First-principles data

With r2SCAN+rVV10, we obtain for a-(Ti0.78Hf0.22)O2 (remark: a learned potential made the glass; this method failed its lab check; its conductivities tend to be low) a 100 K thermal conductivity by the Allen-Feldman (AF) method of 0.454 W/m-K, a 150 K thermal conductivity by the Allen-Feldman (AF) method of 0.683 W/m-K, a 200 K thermal conductivity by the Allen-Feldman (AF) method of 0.855 W/m-K, a 250 K thermal conductivity by the Allen-Feldman (AF) method of 0.981 W/m-K, a 400 K thermal conductivity by the Allen-Feldman (AF) method of 1.19 W/m-K and a 500 K thermal conductivity by the Allen-Feldman (AF) method of 1.25 W/m-K.
With r2SCAN+rVV10, we obtain for amorphous Ge46S49Te5 (remark: a learned potential made the glass; this method failed its lab check; its conductivities tend to be low) a 600 K thermal conductivity by the Allen-Feldman (AF) method of 0.235 W/m-K.
With r2SCAN+rVV10, we obtain for amorphous antimony-tellurium (45 at.% Sb and 55 at.% Te) (remark: a learned potential made the glass; this method failed its lab check; its conductivities tend to be low) a 600 K thermal conductivity by the Allen-Feldman (AF) method of 0.163 W/m-K.
Calculations on amorphous In81Zn19 oxide with r2SCAN+rVV10 (remark: a learned potential made the glass; this method failed its lab check; its conductivities tend to be low) yield a 100 K thermal conductivity by the Allen-Feldman (AF) method of 0.469 W/m-K, a 150 K thermal conductivity by the Allen-Feldman (AF) method of 0.612 W/m-K, a 200 K thermal conductivity by the Allen-Feldman (AF) method of 0.710 W/m-K, a 250 K thermal conductivity by the Allen-Feldman (AF) method of 0.775 W/m-K, a 400 K thermal conductivity by the Allen-Feldman (AF) method of 0.872 W/m-K and a 500 K thermal conductivity by the Allen-Feldman (AF) method of 0.900 W/m-K.
Calculations on a-Ta-Bi-Ti-Nb-O (cation ratio Ta:Bi:Ti:Nb = 50:30:12:8) with r2SCAN+rVV10 (remark: a learned potential made the glass; this method failed its lab check; its conductivities tend to be low) yield a 100 K thermal conductivity by the Allen-Feldman (AF) method of 0.323 W/m-K, a 150 K thermal conductivity by the Allen-Feldman (AF) method of 0.438 W/m-K, a 200 K thermal conductivity by the Allen-Feldman (AF) method of 0.522 W/m-K, a 250 K thermal conductivity by the Allen-Feldman (AF) method of 0.585 W/m-K, a 400 K thermal conductivity by the Allen-Feldman (AF) method of 0.689 W/m-K and a 500 K thermal conductivity by the Allen-Feldman (AF) method of 0.722 W/m-K.
Calculations on a-Sn-In-Zn-Ga-O (cation ratio Sn:In:Zn:Ga = 29:28:25:18) with r2SCAN+rVV10 (remark: a learned potential made the glass; this method failed its lab check; its conductivities tend to be low) yield a 100 K thermal conductivity by the Allen-Feldman (AF) method of 0.443 W/m-K, a 150 K thermal conductivity by the Allen-Feldman (AF) method of 0.585 W/m-K, a 200 K thermal conductivity by the Allen-Feldman (AF) method of 0.683 W/m-K, a 250 K thermal conductivity by the Allen-Feldman (AF) method of 0.751 W/m-K, a 400 K thermal conductivity by the Allen-Feldman (AF) method of 0.855 W/m-K and a 500 K thermal conductivity by the Allen-Feldman (AF) method of 0.886 W/m-K.
Calculations on a-Al23Mg13.1Y9O42.2N12.6 with r2SCAN+rVV10 (remark: a learned potential made the glass; this method failed its lab check; its conductivities tend to be low) yield a 600 K thermal conductivity by the Allen-Feldman (AF) method of 1.34 W/m-K.
Calculations on amorphous germanium-tellurium-selenium (49 at.% Ge, 29 at.% Te and 22 at.% Se) with r2SCAN+rVV10 (remark: a learned potential made the glass; this method failed its lab check; its conductivities tend to be low) yield a 600 K thermal conductivity by the Allen-Feldman (AF) method of 0.180 W/m-K.
Calculations on a-Si-La-B-O (cation ratio Si:La:B = 61:30:9) with r2SCAN+rVV10 (remark: a learned potential made the glass; this method failed its lab check; its conductivities tend to be low) yield a 600 K thermal conductivity by the Allen-Feldman (AF) method of 0.757 W/m-K.
Calculations on amorphous Ge13Te87 with r2SCAN+rVV10 (remark: a learned potential made the glass; this method failed its lab check; its conductivities tend to be low) yield a 100 K thermal conductivity by the Allen-Feldman (AF) method of 0.123 W/m-K, a 150 K thermal conductivity by the Allen-Feldman (AF) method of 0.127 W/m-K, a 200 K thermal conductivity by the Allen-Feldman (AF) method of 0.128 W/m-K, a 250 K thermal conductivity by the Allen-Feldman (AF) method of 0.129 W/m-K, a 400 K thermal conductivity by the Allen-Feldman (AF) method of 0.130 W/m-K and a 500 K thermal conductivity by the Allen-Feldman (AF) method of 0.130 W/m-K.
Calculations on amorphous As28Ga12Ge11Se49 with r2SCAN+rVV10 (remark: a learned potential made the glass; this method failed its lab check; its conductivities tend to be low) yield a 600 K thermal conductivity by the Allen-Feldman (AF) method of 0.183 W/m-K.
Calculations on a-Sn-In-Al-Zn-O (cation ratio Sn:In:Al:Zn = 29:28:25:18) with r2SCAN+rVV10 (remark: a learned potential made the glass; this method failed its lab check; its conductivities tend to be low) yield a 600 K thermal conductivity by the Allen-Feldman (AF) method of 0.926 W/m-K.
Calculations on a-Si19.3Al13.5Sr5.8O54.6N6.7 with r2SCAN+rVV10 (remark: a learned potential made the glass; this method failed its lab check; its conductivities tend to be low) yield a 600 K thermal conductivity by the Allen-Feldman (AF) method of 1.04 W/m-K.
With r2SCAN+rVV10, we obtain for a-In-Zn-Zr-Hf-O (cation ratio In:Zn:Zr:Hf = 32:30:23:15) (remark: a learned potential made the glass; this method failed its lab check; its conductivities tend to be low) a 100 K thermal conductivity by the Allen-Feldman (AF) method of 0.451 W/m-K, a 150 K thermal conductivity by the Allen-Feldman (AF) method of 0.610 W/m-K, a 200 K thermal conductivity by the Allen-Feldman (AF) method of 0.722 W/m-K, a 250 K thermal conductivity by the Allen-Feldman (AF) method of 0.799 W/m-K, a 400 K thermal conductivity by the Allen-Feldman (AF) method of 0.916 W/m-K and a 500 K thermal conductivity by the Allen-Feldman (AF) method of 0.951 W/m-K.
Calculations on amorphous In65W18Ge11Si6 oxide with r2SCAN+rVV10 (remark: a learned potential made the glass; this method failed its lab check; its conductivities tend to be low) yield a 100 K thermal conductivity by the Allen-Feldman (AF) method of 0.373 W/m-K, a 150 K thermal conductivity by the Allen-Feldman (AF) method of 0.475 W/m-K, a 200 K thermal conductivity by the Allen-Feldman (AF) method of 0.541 W/m-K, a 250 K thermal conductivity by the Allen-Feldman (AF) method of 0.587 W/m-K, a 400 K thermal conductivity by the Allen-Feldman (AF) method of 0.661 W/m-K and a 500 K thermal conductivity by the Allen-Feldman (AF) method of 0.684 W/m-K.
With r2SCAN+rVV10, we obtain for amorphous germanium-tellurium-selenium (5 at.% Ge, 47 at.% Te and 48 at.% Se) (remark: a learned potential made the glass; this method failed its lab check; its conductivities tend to be low) a 600 K thermal conductivity by the Allen-Feldman (AF) method of 0.133 W/m-K.